DFT results

Crystal & Space group & System & Functional & Result \\
\hline
Hf$_2$Zn$_3$Al & Pmm2 & - & DFT-r2SCAN & energy above hull (E$_{hull}$) 5 meV/atom; E$_{coh}$ 3.81 eV/atom; density of states at the Fermi level 0.40 per eV per atom; unenhanced Sommerfeld coefficient γ 5.58 mJ/(mol K²); density ρ 9.62 g/cm³; formation energy E$_f$ calculated with spin–orbit coupling (SOC) -0.355 eV/atom \\
Tl$_4$AgNp$_3$O$_{12}$ & Im$\bar{3}$m & - & r2SCAN+U & energy above hull (E$_{hull}$) 48 meV/atom; density of states at the Fermi level 0.28 per eV per atom; unenhanced Sommerfeld coefficient γ 13.0 mJ/(mol K²); density ρ 9.51 g/cm³; density of states at the Fermi energy including spin-orbit interaction 0.26 per eV per atom \\
calcite-type AlBO3 & R-3c & - & DFT-r2SCAN & phonon contribution to the entropy (T = 50 K) 0.5 J/(mol K); phonon contribution to the entropy (T = 100 K) 4.0 J/(mol K); phonon contribution to the entropy (T = 200 K) 22.5 J/(mol K); phonon contribution to the entropy (T = 298 K) 45.5 J/(mol K); phonon contribution to the entropy (T = 600 K) 106.0 J/(mol K); phonon contribution to the entropy (T = 1000 K) 162.0 J/(mol K) \\
Li2Fe3SnO8 & Cc & - & r2SCAN+U & C$_v$(50 K) 22 J/(mol K); C$_v$(100 K) 83 J/(mol K); C$_v$(200 K) 200 J/(mol K); C$_v$(298 K) 263 J/(mol K); C$_v$(600 K) 323 J/(mol K); C$_v$(1000 K) 339 J/(mol K) \\
D019 Ni$_3$In & - & - & DFT-r2SCAN & C$_v$(50 K) 23.2 J/(mol K); C$_v$(100 K) 60.8 J/(mol K); C$_v$(200 K) 86.8 J/(mol K); C$_v$(298 K) 93.6 J/(mol K); C$_v$(600 K) 98.4 J/(mol K); C$_v$(1000 K) 99.2 J/(mol K) \\
VPd$_3$Se$_4$ & P$\bar{4}$3m & in the unit cell of VNi$_3$Se$_4$ & PBEsol+DMFT & electronic heat capacity coefficient 22.728 mJ/(mol K²) \\
ZnAl & R-3m & - & DFT-r2SCAN & energy above hull (E$_{hull}$) 24 meV/atom; E$_{coh}$ 2.51 eV/atom; density of states at the Fermi level 0.29 per eV per atom; unenhanced Sommerfeld coefficient γ 1.36 mJ/(mol K²); density ρ 5.03 g/cm³ \\
Ag$_2$AuF & P4/mmm & - & DFT-r2SCAN & energy above hull (E$_{hull}$) 2 meV/atom; E$_{coh}$ 3.15 eV/atom; density of states at the Fermi level 0.14 per eV per atom; unenhanced Sommerfeld coefficient γ 1.36 mJ/(mol K²); density ρ 11.74 g/cm³; formation energy E$_f$ calculated with spin–orbit coupling (SOC) -0.636 eV/atom \\
Y$_2$ZrN$_3$ & I4/mmm & - & DFT-PBEsol & lowest Γ-point phonon frequency excluding acoustic modes (imaginary reported as negative) 166.7 cm⁻¹; directionally averaged linear coefficient of thermal expansion (CTE) at room temperature 7.372 10⁻⁶/K; mode-averaged Grüneisen parameter at room temperature 1.716; heat capacity at room temperature under constant pressure 124.08 J/(mol K); absolute entropy at 298.15 K 120.90 J/(mol K) \\
Na$_5$V$_3$Cl$_{12}$ & P$\bar{6}$2m & - & r2SCAN+U & energy above hull (E$_{hull}$) 4 meV/atom; density of states at the Fermi level 0.32 per eV per atom; unenhanced Sommerfeld coefficient γ 15.2 mJ/(mol K²); density ρ 2.63 g/cm³ \\
Co$_3$Cu$_3$Ni$_2$ & P2/m & - & PBEsol+DMFT & electronic heat capacity coefficient 147.12 mJ/(mol K²) \\
Ca$_2$PtSi$_3$ & P6/mmm & - & DFT-r2SCAN & energy above hull (E$_{hull}$) 0.0 meV/atom; E$_{coh}$ 4.82 eV/atom; density of states at the Fermi level 0.25 per eV per atom; unenhanced Sommerfeld coefficient γ 3.60 mJ/(mol K²); density ρ 4.83 g/cm³; formation energy E$_f$ calculated with spin–orbit coupling (SOC) -0.841 eV/atom \\